Calculated properties

At the r2SCAN meta-GGA level, NaLaCdF₆ (space group #143) shows a shortest Na–F distance of 2.29 Å, a shortest Cd–F distance of 2.30 Å and a shortest La–F distance of 2.40 Å.
At the r2SCAN meta-GGA level, Sr5Rh2Zn5 (space group C2/m) shows a shortest Rh–Zn distance of 2.48 Å, a shortest Zn–Zn bond length of 3.02 Å, a shortest Sr–Rh distance of 3.17 Å and a shortest Sr–Zn distance of 3.18 Å.
According to r²SCAN+rVV10, La₅HgTe₄ (space group #87) has a shortest La–Hg distance of 3.17 Å and a shortest La–Te distance of 3.23 Å.
At the r2SCAN meta-GGA level, Ba₈SrMg₂ (space group #12) shows a shortest Ba–Mg distance of 3.66 Å and a shortest Ba–Sr distance of 4.15 Å.
At the r2SCAN meta-GGA level, Zr₃NbFe₈ (space group #160) shows a shortest Fe–Fe bond length of 2.47 Å, a shortest Zr–Fe distance of 2.88 Å and a shortest Nb–Fe distance of 2.90 Å.
According to r²SCAN+U, Cs₄Pb₃PuBr₁₂ (space group #12) has a shortest Pu–Br distance of 2.98 Å, a shortest Pb–Br distance of 2.99 Å and a shortest Cs–Br distance of 3.58 Å.
According to r2SCAN meta-GGA, FeZn₂Al (space group #119) has a shortest Fe–Zn distance of 2.60 Å and a shortest Zn–Al distance of 2.60 Å.
At the r2SCAN meta-GGA level, Ag3IrI2F6 (space group C2/m) shows a shortest Ir–F distance of 1.88 Å and a shortest Ag–I distance of 2.70 Å.
According to r²SCAN+U, RbNiPdF₆ (space group #5) has a shortest Ni–F distance of 1.96 Å, a shortest Pd–F distance of 1.97 Å and a shortest Rb–F distance of 2.76 Å.
According to r²SCAN+rVV10, C₂₂H₂₄CdCl₂N₈O₂S₂ (space group #2) has a shortest O–H distance of 0.98 Å, a shortest C–H distance of 1.08 Å, a shortest C–N distance of 1.30 Å, a shortest C–C bond length of 1.39 Å, a shortest C–S distance of 1.72 Å and a shortest H–Cl distance of 2.17 Å.
According to r²SCAN+U, CuMg14FeO16 (space group P4/mmm) has a shortest Mg–O distance of 2.04 Å, a shortest Cu–O distance of 2.10 Å and a shortest Fe–O distance of 2.10 Å.
According to r²SCAN+rVV10, C₈H₂₆Br₆O₄S₄Te (space group #2) has a shortest H–O distance of 1.07 Å, a shortest C–H distance of 1.09 Å, a shortest O–S distance of 1.53 Å and a shortest Te–Br distance of 2.70 Å.
At the r²SCAN+rVV10 level, CsCaSb (space group #129) shows a shortest Ca–Sb distance of 3.16 Å and a shortest Cs–Sb distance of 3.90 Å.
According to r2SCAN meta-GGA, Fe₄PtAl₅ (space group #123) has a shortest Fe–Al distance of 2.50 Å and a shortest Pt–Al distance of 2.65 Å.
At the r2SCAN meta-GGA level, MgRh₃In₂ (space group #65) shows a shortest Mg–Rh distance of 2.71 Å and a shortest Rh–In distance of 2.74 Å.
At the r2SCAN meta-GGA level, pirquitasite (Ag₂ZnSnS₄) (space group #82) shows a shortest Zn–S distance of 2.34 Å, a shortest Sn–S distance of 2.42 Å and a shortest Ag–S distance of 2.55 Å.